Calculated properties

r2SCAN run on SrOsF6 (space group P-1), 189Os Mössbauer spectrum finished: δ(Os) relative to the ¹⁸⁹Ir source = 1.38 mm/s
r2SCAN run on Eu2OsH6 (space group Fm-3m), 189Os Mössbauer spectrum finished: δ(Os) relative to the ¹⁸⁹Ir source = 0.21 mm/s, signed quadrupole coupling constant (QCC) of Os = 0.00 mm/s
r2SCAN run on Ba₂CuOsO₆ (space group I4/mmm), 189Os Mössbauer spectroscopy finished: δ(Os) relative to the ¹⁸⁹Ir source = -0.85 mm/s
r²SCAN+rVV10 run on Gd4OsBr4 (space group C2/c), 189Os Mössbauer spectrum finished: δ(Os) relative to the ¹⁸⁹Ir source = -1.62 mm/s